r2SCAN predicts that LaHfAgN [Cmcm] (remark: doubtful: two programs disagree under PBEsol) has a length of lattice vector b of 19.78 angstrom and a mean distance d_avg of the 4 nearest atoms from the Hf site of 2.237 angstrom.
r2SCAN predicts that HgN2 [C2/m] (remark: doubtful: two programs disagree under PBEsol) has a length of lattice vector b of 5.854 angstrom and a lattice constant c of 7.607 angstrom.